Calculated properties

formula & symmetry & case & functional & remark & result \\
\hline
BiSc6S4 & Cmcm & - & r²SCAN & - & intraband plasma frequency 2.46 eV; rms electron group velocity at EF 3.11 ×10⁵ m/s; product of electrical resistivity ρ and carrier mean free path λ 27.8 ×10⁻¹⁶ Ω m²; minimum unscreened plasma frequency 1.86 eV; largest principal plasma frequency 3.05 eV; ρλ product along the best axis 19.4 ×10⁻¹⁶ Ω m² \\
nickel scandium tantalum oxide (Ni2ScTaO6) & R3 & - & r²SCAN+U shifted to the HSE06 gap & - & ordinary refractive index at 589 nm 2.15; refractive index n in the crystallographic c direction at λ = 589 nm 2.12 \\
monoclinic GeS2(001)/cubic NaH(100) & - & - & r²SCAN+rVV10 with HSE06 band edges & - & hole barrier from GeS2 into NaH -1.96 eV; electron barrier from NaH into GeS2 -3.40 eV \\
Na3Ca3AlSb4 & P63mc & (10-10) surface & band alignment (HSE06, as a correction to r²SCAN+rVV10) & - & HER driving force of conduction-band electrons at pH 7 from HSE06 2.16 eV; OER driving force of photogenerated holes at pH 7 from HSE06 -2.54 eV; minimum HSE06 band-edge margin of the lowest-energy surface for straddling the water redox potentials at neutral pH -2.54 eV \\
2H-MoSe2 & P6_3/mmc & F_Se, in the growth environment that most promotes this defect & r²SCAN+rVV10 with HSE06 band edges & - & formation energy in the +1 charge state with the Fermi level at the valence band maximum 0.80 eV; formation energy in the 0 charge state with the Fermi level at the valence band maximum 1.55 eV; formation energy in the -1 charge state with the Fermi level at the valence band maximum 2.91 eV \\
lithium palladium bromide (Li2PdBr6) & P-31m & - & r²SCAN+rVV10 & - & electron effective mass for density of states calculations 8.7 m₀; electron effective density of states (Nc) at 300 K 6.5e+20 cm^-3; energy distance from the lowest conduction band to the next 0.00 eV; hole eff. mass 3.2 m₀; mdh* 7.2 m₀; hole effective density of states (Nv) at 300 K 4.8e+20 cm^-3 \\
silver beryllium tin telluride (Ag2BeSnTe4) & I-42m & (110)-oriented surface, terminated by a half layer of Ag over Te & r²SCAN+rVV10 & - & outward displacement of the outermost Ag atoms relative to the slab centre -1.35 Å \\
rubidium lanthanum niobium oxide (Rb2LaNb2O7) & Cmcm & (100)-oriented surface & r²SCAN & - & surface energy per unit area 0.14 J/m^2 \\
intermetallic Au2PtIn & P4/mmm & - & r²SCAN & - & small-sphere absorption in water over the 400–700 nm range 18 μm²/μm³; small-sphere absorption in water over the 700–1350 nm range 6.3 μm²/μm³ \\
TlHIBr & R3m & - & HSE & - & calculated electronic band gap 3.93 eV \\
scandium indium gallium nitride (Sc3InGaN5) & Imm2 & - & r²SCAN+rVV10 & - & reciprocal of the direction-averaged inverse hole effective mass 0.520 m₀ \\
intermetallic Cu2Au3Zn4 & C2/m & - & r²SCAN & - & ΔEf -0.17 eV per atom \\
intermetallic Cr2CoPd9 & P4/mmm & - & r²SCAN & - & maximum local spin magnetic moment μ_spin within a sphere 3.40 μB \\
Y4SiSb2 & I-42d & - & r²SCAN+rVV10 & - & Y-site μ_spin magnitude (incl. SOC) 0.19 μB; total spin magnetic moment with spin-orbit coupling 1.86 μB per formula unit \\
tetragonal TmOI(001)/tetragonal InGaP2(100) [zincblende (110)] & - & - & r²SCAN+rVV10 with HSE06 band edges & 4f levels left out & hole barrier from TmOI into InGaP2 -1.54 eV; electron barrier from InGaP2 into TmOI 0.69 eV \\
intermetallic Ca2Ir3Sn & R-3m & - & r²SCAN & - & Ir 5d orbital occupancy per atom 8.3; DOS-weighted average of E − EF over occupied Ir 5d states -2.34 eV; Sn 5s orbital occupancy per atom 1.4; DOS-weighted average of E − EF over occupied Sn 5s states -8.43 eV; Sn 5p orbital occupancy per atom 3.0; DOS-weighted average of E − EF over occupied Sn 5p states -3.82 eV \\
monoclinic Ba2TiO4(10-1)/tetragonal CuGaS2(110) & - & - & r²SCAN+rVV10 with HSE06 band edges & - & hole barrier from Ba2TiO4 into CuGaS2 -2.85 eV; electron barrier from CuGaS2 into Ba2TiO4 0.735 eV \\
TiTaZn2 & P4/mmm & - & r²SCAN & metallic, and in good metals electrons carry most of the heat & bulk-to-shear modulus ratio 1.82; longitudinal acoustic velocity 5.06 km s⁻¹; transverse speed of sound 2.85 km s⁻¹; mean sound speed 3.17 km s⁻¹; Debye temperature TD 378 K; κph,min 0.96 W/m·K \\
sodium nickel indium chloride (NaNiInCl6) & P-31c & - & r²SCAN+U & - & convex hull distance ΔE_hull 3 meV atom⁻¹; ρ_calc 3.16 g/cc \\
cesium chromium vanadium iodide (CsCrVI6) & P312 & - & r²SCAN+U+rVV10 & - & Cr local moment 3.24 μB; V local moment 2.65 μB; I local moment -0.06 μB \\
copper platinum fluoride (CuPtF6) & Cc & - & r²SCAN+U & - & Vzz(Cu) 27.9 ×10²¹ V/m²; asymmetry parameter of the electric field gradient at Cu 0.44; abs(CQ) for Cu 149 MHz; frequency of the uppermost Cu NQR line 76.6 MHz \\
zinc mercury telluride (ZnHg5Te6) & P31m & - & Stillinger-Weber (force field) & - & cell volume per atom 32.7 A^3/atom \\
intermetallic Ca3In11 & Immm & - & r²SCAN & - & Fermi-level density of states 0.35 per eV per atom \\
chalcopyrite ZnSiP2 & - & - & OFR2 & - & polycrystalline shear modulus G 56.9 GPa; isotropic Young's modulus 142 GPa; orientation-averaged Poisson's ratio 0.245; C11 145 GPa; C12 63.0 GPa; C13 68.1 GPa \\
intermetallic BaAl4 & I4/mmm & - & r²SCAN & - & cell volume per atom 23.7 A^3/atom \\
lanthanum yttrium oxide (La2Y2O) & P4/mmm & - & r²SCAN+rVV10 & - & small-sphere absorption in water over the 400–700 nm range 21 μm²/μm³; small-sphere absorption in water over the 700–1350 nm range 5.3 μm²/μm³ \\
SrLaAuSe3 & Pnma & - & r²SCAN+rVV10 & - & Vzz(Sr) -2.21 ×10²¹ V/m²; asymmetry parameter of the electric field gradient at Sr 0.14; abs(CQ) for Sr 16.3 MHz; frequency of the uppermost Sr NQR line 2.71 MHz; Vzz(La) 2.28 ×10²¹ V/m² \\
lutetium nickel oxide (LuNiO3) & Imma & - & r²SCAN+U & - & dNN(Ni–O) 1.91 Å; dNN(Lu–O) 2.17 Å \\
intermetallic Ca2Cu7Al3 & P2/m & - & r²SCAN & - & real dielectric function ε1(633 nm) -11; ε″(633 nm) 7.2 \\
yttrium fluoride (YF3) & P-3c1 & conduction electrons & r²SCAN + spin-orbit coupling & The electrons are so heavy that they may hop rather than move in bands, which the calculation assumes & peak thermoelectric power factor per relaxation time at 300 K 15 ×10¹⁰ W/(m K² s); peak thermoelectric power factor per relaxation time at 600 K 16 ×10¹⁰ W/(m K² s); peak thermoelectric power factor per relaxation time at 900 K 15 ×10¹⁰ W/(m K² s) \\
BeSc3C2F3 & P6_3mc & - & HSE & - & calculated electronic band gap 0.99 eV \\
FeOCl & Pmmn & at 600 K & r²SCAN+U+rVV10 & - & a-axis phonon thermal conductivity κph 6.9 W/m·K; lattice thermal conductivity κl in the b direction 5.5 W/m·K; κph ∥ c 0.74 W/m·K \\